{"compound": "TaRu on Si(111)", "method": "r2SCAN", "energy per unit interface area [J/m2]": -0.13}